DFT results

[DFT-PBEsol] Sc3NiZn2 (space group P-3m1): unit cell volume (6 atoms) = 102.2 Å³, volume per atom = 17.03 Å³
[r²SCAN+U] Cr2TiO5 (chromium titanium oxide) (space group C2/c, #15): cell volume (32 atoms) = 326.4 Å³, volume per atom = 10.20 Å³
[MACE-MPA-0 (machine-learned potential)] TiSiO4 (space group P321, #150): volume of the conventional unit cell = 229.3 Å³, number of formula units Z = 2
[DFT (LDA)] SnGe3Si2N8 (space group Pm, #6): unit cell volume = 168.1 Å³, number of atoms in the cell = 14
[DFT (r2SCAN)] B2O3 (space group P1, #1): volume of the unit cell = 591.2 Å³, number of atoms in the cell = 80
[rev-vdW-DF2] Sn5Se6 (tin selenide) (space group R-3m, #166): unit-cell volume (hexagonal axes, Z = 3) = 886.8 Å³
[DFT (r2SCAN)] RaRu2O6 (radium ruthenium oxide) (space group Fd-3m, #227): volume of the conventional unit cell (Z = 8) = 1014 Å³
[DFT (r2SCAN)] NaMoN2 (space group P63/mmc): conventional cell volume = 87.44 Å³, number of formula units Z = 2
[r²SCANh] Ra2ZrTiO6 (radium zirconium titanium oxide) (space group R3m, #160): unit cell volume (hexagonal axes) = 424.5 Å³, number of formula units Z = 3, volume per atom = 14.15 Å³
[PET-MAD-S 1.6 (machine-learned potential)] TlNaPb2I6 (space group P4/mmm): unit cell volume (10 atoms) = 495.9 Å³
[DFT (r2SCAN)] β-Lu2Si2O7: unit-cell volume (Z = 2) = 275.9 Å³, volume per atom = 12.54 Å³
[DFT (r2SCAN)] BaLaCuTe3 (barium lanthanum copper telluride) (space group Pnma, #62): unit cell volume = 816.7 Å³, number of formula units Z = 4, volume per atom = 34.03 Å³
[SCAN+rVV10] intermetallic YAg2Ga2 (space group I4/mmm, #139): volume of the unit cell = 190.8 Å³, number of formula units Z = 2
[PBE+D3(BJ)] intermetallic Ag2Bi3 (space group P-3m1, #164): cell volume (Z = 1) = 135.6 Å³
[DFT-PBEsol] Cu2AsCl (space group P3m1): unit cell volume = 66.21 Å³, number of atoms in the cell = 4
[rev-vdW-DF2] P (space group P4_2/mnm, #136) (remark: doubtful): volume of the unit cell = 71.32 Å³, number of atoms in the cell = 4, volume per atom = 17.83 Å³
[DFT (r2SCAN)] CuCd2AlS4 (space group I-4) (remark: doubtful: two programs disagree under PBEsol): volume of the unit cell (16 atoms) = 345.5 Å³, volume per atom = 21.59 Å³
[DFT (r2SCAN)] Ca4Bi3SbO14 (space group C2/m): cell volume V = 610.3 Å³, number of formula units Z = 2
[DFT (r2SCAN)] intermetallic Sc4PdPt2Ga (space group R-3m, #166): unit cell volume (hexagonal axes) = 431.9 Å³, number of atoms in the cell = 24, volume per atom = 18.00 Å³
[r²SCANh] NaLiMg(O2)2 (space group Imma): cell volume = 294.6 Å³, number of formula units Z = 4, volume per atom = 10.52 Å³
[PET-OMAD-S+D3(BJ) (machine-learned potential)] 1T-SnSe2 (space group P-3m1, #164) (remark: doubtful: it relaxed to a cell whose proportions differ from the given one's by over 8%): unit-cell volume = 70.03 Å³, number of formula units Z = 1
[DFT (r2SCAN)] IrSbTe (space group P2_13, #198): unit cell volume = 268.1 Å³, number of atoms in the cell = 12
[DFT (r2SCAN)] Li14MnCuO9 (lithium manganese copper oxide) (space group P3, #143): unit-cell volume (25 atoms) = 226.9 Å³, volume per atom = 9.078 Å³
[HSE12s] ordered Ta0.5Nb0.5Mo4 (space group Cmmm, #65): volume of the conventional unit cell (20 atoms) = 316.1 Å³